First-principles data

According to r2SCAN, CsY(SeO3)2 in Pa-3 has a unit-cell volume of 694.8 Å³ and a number of atoms in the cell of 40.
According to PBEsol, CrW₃Sb₈ (chromium tungsten antimonide) in P422 (remark: not the ground state) has a unit-cell volume of 243.9 Å³, a number of formula units Z of 1 and a volume per atom of 20.33 Å³.
According to r²SCAN+rVV10, Cs₂SrCaBr₆ (cesium strontium calcium bromide) in Fm-3m has a unit-cell volume (40 atoms) of 1545 Å³.
According to r²SCAN+U, MnSnF₄ (manganese tin fluoride) in Cmc2₁ has a unit-cell volume of 371.3 Å³ and a number of atoms in the cell of 24.
At the Stillinger-Weber (force field) level, Zn₃Cd₂S₃Te₂ in Cm shows a unit-cell volume of 499.4 Å³ and a number of atoms in the cell of 20.
At the r²SCAN+SOC level, the Sr-Ca-Al compound Sr₂CaAl in P4/mmm shows a unit-cell volume (4 atoms) of 159.6 Å³ and a volume per atom of 39.91 Å³.
At the r2SCAN level, Bi₂MgO₄ (bismuth magnesium oxide) in P4₂/mbc shows a unit-cell volume (Z = 4) of 452.2 Å³.
At the HSE06+D3 level, Pd₃TeO₆ in R-3m shows a unit-cell volume (hexagonal axes) of 401.4 Å³, a number of formula units Z of 3 and a volume per atom of 13.38 Å³.
At the PBE level, In₂Ga₃AlSb₆ (indium gallium aluminum antimonide) in Pmm2 shows a unit-cell volume (12 atoms) of 390.3 Å³.
According to r2SCAN, Ni₂RuAl₂Te (nickel ruthenium aluminum telluride) in P4/nmm has a unit-cell volume of 195.6 Å³ and a number of atoms in the cell of 12.
According to r²SCAN+rVV10, WTl₃O₃F₃ in Cm has a unit-cell volume (Z = 2) of 357.0 Å³.
At the MACE-MPA-0 (machine-learned potential) level, Ti₂IrPtSi₄ (titanium iridium platinum silicide) in Pm shows a unit-cell volume of 114.1 Å³, a number of formula units Z of 1 and a volume per atom of 14.26 Å³.
According to r2SCAN, TaV5C4 in C2/m has a unit-cell volume of 216.2 Å³ and a number of atoms in the cell of 20.
According to r2SCAN, LiBiTi₂O₆ (lithium bismuth titanium oxide) in P4/mmm has a unit-cell volume (10 atoms) of 114.9 Å³.
At the r2SCAN level, Ta6FeAs2 in P-62m shows a unit-cell volume (9 atoms) of 147.1 Å³ and a volume per atom of 16.34 Å³.
According to MACE-MPA-0 (machine-learned potential), Cd4HgS3Te2 in Cm has a unit-cell volume (20 atoms) of 602.3 Å³.
According to r2SCAN, V5S6 in P-31c has a unit-cell volume (Z = 2) of 359.5 Å³.
At the PBEsol level, Si₅C₄Ge in Cm shows a unit-cell volume of 239.1 Å³, a number of formula units Z of 2 and a volume per atom of 11.95 Å³.
At the r²SCAN+U level, Cs₂MnO₃ (cesium manganese oxide) in Cmcm shows a unit-cell volume (Z = 4) of 460.3 Å³.
At the HSE06+D3(BJ) level, 3R-TaSe2 in R3m shows a unit-cell volume (hexagonal axes) of 183.9 Å³ and a number of formula units Z of 3.
At the PBE+U level, Sr₄Fe₉O₁₇ (strontium iron oxide) in C2 shows a unit-cell volume of 780.0 Å³, a number of formula units Z of 2 and a volume per atom of 13.00 Å³.
At the PBEsol level, Sr2NiH5 in I4mm shows a unit-cell volume (Z = 2) of 199.4 Å³.
According to r²SCAN+rVV10, Al₅As₄P in I-4m2 has a unit-cell volume (20 atoms) of 441.0 Å³.
According to PBEsol, CsNiF₃ (cesium nickel fluoride) in Pm-3m has a unit-cell volume (Z = 1) of 71.19 Å³.